Computed values

Ca2(Se2O5)(SeO3) (space group P-1), S on O's site, site 2i at 0.25 0.07 0.96 / r2SCAN with HSE06 band edges (remark: further charges may be stable) / ε(+4/+2) − Ev: 1.05 eV / Ec − ε(+4/+2): 3.87 eV / ε(+2/0) − Ev: 1.41 eV / Ec − ε(+2/0): 3.51 eV
SrCuSb (space group P6_3/mmc), Cu-on-Sr antisite / hybrid DFT (HSE06) / ε(0/-1) − Ev: 0.00 eV / Ec − ε(0/-1): 0.40 eV
wurtzite AlN, Ge-vacancy pair (Ge_Al–V_N) / DFT (r2SCAN) / ε(+3/+2) − Ev: -0.51 eV / ε(+2/+1) − Ev: 2.35 eV / ε(+1/0) − Ev: 2.89 eV / ε(0/-2) − Ev: 4.10 eV
AuAsO4 (space group C2/c), Cl incorporated on the O sublattice, Wyckoff position 8f (0.02, 0.23, 0.07) / hybrid DFT (HSE06) / ε(+1/0) − Ev: 2.17 eV / Ec − ε(+1/0): 1.55 eV